Calculated properties

DFT (r2SCAN) predicts that cubic AlMgYZn in F-43m, #216 has an average Bader volume of Y of 17.1 Å³, an average Bader volume of Mg of 6.7 Å³, an average Bader volume of Zn of 26.1 Å³ and an average Bader volume of Al of 31.5 Å³.
r2SCAN+rVV10 gives trigonal KRbTe2Tl2 in P-3m1, #164 an average Bader volume of Rb of 28.8 Å³, an average Bader volume of K of 21.7 Å³, an average Bader volume of Tl of 33.7 Å³ and an average Bader volume of Te of 48.5 Å³.
DFT (r2SCAN) gives tetragonal Ag3Pd4Sc in I4/mmm, #139 an average Bader volume of Sc of 10.0 Å³, an average Bader volume of Pd of 17.7 Å³ and an average Bader volume of Ag of 16.3 Å³.
r2SCAN+rVV10 predicts that orthorhombic AsCs2Pt in Amm2, #38 has an average Bader volume of Cs of 37.4 Å³, an average Bader volume of Pt of 31.1 Å³ and an average Bader volume of As of 34.6 Å³.
DFT (r2SCAN) predicts that hexagonal B3H18LiMgN2 in P6_3/m, #176 has an average Bader volume of Li of 3.9 Å³, an average Bader volume of Mg of 5.2 Å³, an average Bader volume of B of 3.7 Å³, an average Bader volume of N of 17.6 Å³ and an average Bader volume of H of 8.3 Å³.
DFT (r2SCAN) gives orthorhombic AgGa2La in Cmcm, #63 an average Bader volume of La of 22.6 Å³, an average Bader volume of Ag of 22.1 Å³ and an average Bader volume of Ga of 20.5 Å³.
r2SCAN+U predicts that monoclinic CaCuGe2O6 in C2/c, #15 has an average Bader volume of Ca of 11.5 Å³, an average Bader volume of Cu of 11.7 Å³, an average Bader volume of Ge of 7.9 Å³ and an average Bader volume of O of 15.4 Å³.
r2SCAN+rVV10 gives rhombohedral Bi2HgK2Rb2 in R-3m, #166 an average Bader volume of Rb of 35.8 Å³, an average Bader volume of K of 28.0 Å³, an average Bader volume of Hg of 45.9 Å³ and an average Bader volume of Bi of 72.9 Å³.
DFT (r2SCAN) gives orthorhombic CoMo2Pt in Pmm2, #25 an average Bader volume of Mo of 13.6 Å³, an average Bader volume of Co of 12.2 Å³ and an average Bader volume of Pt of 17.5 Å³.
r2SCAN+U predicts that orthorhombic InMoO4 in Cmmm, #65 has an average Bader volume of In of 11.3 Å³, an average Bader volume of Mo of 9.7 Å³ and an average Bader volume of O of 12.8 Å³.
DFT (r2SCAN) gives GdB4 in P4/mbm an average Bader volume of Gd of 15.7 Å³ and an average Bader volume of B of 8.9 Å³.
DFT (r2SCAN) predicts that tetragonal Cu2ScY in P4/mmm, #123 has an average Bader volume of Y of 16.8 Å³, an average Bader volume of Sc of 11.7 Å³ and an average Bader volume of Cu of 23.4 Å³.
DFT (r2SCAN) predicts that trigonal Ag6Sr2Zn in P-3m1, #164 has an average Bader volume of Sr of 19.2 Å³, an average Bader volume of Ag of 23.5 Å³ and an average Bader volume of Zn of 19.0 Å³.
r2SCAN+rVV10 gives rhombohedral CsNdS2 in R-3m, #166 an average Bader volume of Cs of 36.5 Å³, an average Bader volume of Nd of 19.4 Å³ and an average Bader volume of S of 33.8 Å³.
DFT (r2SCAN) predicts that BaCaAu2Sn2 in P-3m1 has an average Bader volume of Ba of 29.5 Å³, an average Bader volume of Ca of 13.2 Å³, an average Bader volume of Au of 30.8 Å³ and an average Bader volume of Sn of 29.4 Å³.
DFT (r2SCAN) predicts that orthorhombic Pd3Sc2Si2 in Pbam, #55 has an average Bader volume of Sc of 10.9 Å³, an average Bader volume of Pd of 20.4 Å³ and an average Bader volume of Si of 14.8 Å³.
r2SCAN+rVV10 predicts that monoclinic C13H8ClNO4 in Cc, #9 has an average Bader volume of C of 10.0 Å³, an average Bader volume of H of 6.7 Å³, an average Bader volume of O of 16.4 Å³, an average Bader volume of N of 7.4 Å³ and an average Bader volume of Cl of 31.2 Å³.
r2SCAN+rVV10 predicts that triclinic C15H9I2N in P-1, #2 has an average Bader volume of C of 10.6 Å³, an average Bader volume of H of 6.8 Å³, an average Bader volume of N of 16.2 Å³ and an average Bader volume of I of 45.8 Å³.
DFT (r2SCAN) gives ZrPd7Ge2 in I4/mmm an average Bader volume of Zr of 12.6 Å³, an average Bader volume of Pd of 17.6 Å³ and an average Bader volume of Ge of 13.1 Å³.
DFT (r2SCAN) predicts that YMg2Pt9 in R-3m has an average Bader volume of Y of 15.0 Å³, an average Bader volume of Mg of 6.3 Å³ and an average Bader volume of Pt of 20.4 Å³.
r2SCAN+rVV10 gives RbCdGeAs2 in P-1 an average Bader volume of Rb of 28.1 Å³, an average Bader volume of Cd of 22.3 Å³, an average Bader volume of Ge of 19.0 Å³ and an average Bader volume of As of 33.5 Å³.
r2SCAN+rVV10 predicts that monoclinic Se2Te2Y3 in C2/m, #12 has an average Bader volume of Y of 16.0 Å³, an average Bader volume of Te of 44.1 Å³ and an average Bader volume of Se of 34.3 Å³.
r2SCAN+U predicts that SnV3O9 in Cc has an average Bader volume of Sn of 9.8 Å³, an average Bader volume of V of 8.0 Å³ and an average Bader volume of O of 18.0 Å³.
DFT (r2SCAN) predicts that orthorhombic Ga3Hf4Pd in Pmm2, #25 has an average Bader volume of Hf of 15.7 Å³, an average Bader volume of Pd of 23.8 Å³ and an average Bader volume of Ga of 20.8 Å³.
DFT (r2SCAN) predicts that Rb3NaZn2F8 in P-3m1 has an average Bader volume of Rb of 25.5 Å³, an average Bader volume of Na of 7.7 Å³, an average Bader volume of Zn of 11.3 Å³ and an average Bader volume of F of 17.0 Å³.
DFT (r2SCAN) gives hexagonal Mg2NiSn in P6_3/mmc, #194 an average Bader volume of Mg of 6.9 Å³, an average Bader volume of Ni of 27.9 Å³ and an average Bader volume of Sn of 30.7 Å³.
r2SCAN+rVV10 predicts that monoclinic C8H8O3S in P2_1/c, #14 has an average Bader volume of C of 10.2 Å³, an average Bader volume of H of 5.9 Å³, an average Bader volume of O of 18.0 Å³ and an average Bader volume of S of 6.9 Å³.
DFT (r2SCAN) predicts that tetragonal CoB (cobalt monoboride) in I4_1/amd, #141 has an average Bader volume of Co of 8.7 Å³ and an average Bader volume of B of 6.6 Å³.
r2SCAN+rVV10 gives C13H13ClN2O in P-1 an average Bader volume of C of 10.2 Å³, an average Bader volume of H of 4.8 Å³, an average Bader volume of O of 19.8 Å³, an average Bader volume of N of 14.9 Å³ and an average Bader volume of Cl of 33.7 Å³.
r2SCAN+rVV10 gives AlTe in R-3m an average Bader volume of Al of 11.4 Å³ and an average Bader volume of Te of 47.9 Å³.
r2SCAN+rVV10 predicts that Ba6As2ON in P21/c has an average Bader volume of Ba of 28.9 Å³, an average Bader volume of As of 46.3 Å³, an average Bader volume of O of 16.4 Å³ and an average Bader volume of N of 18.7 Å³.
DFT (r2SCAN) predicts that cubic CdHg2Th in Fm-3m, #225 has an average Bader volume of Th of 23.3 Å³, an average Bader volume of Hg of 26.6 Å³ and an average Bader volume of Cd of 21.6 Å³.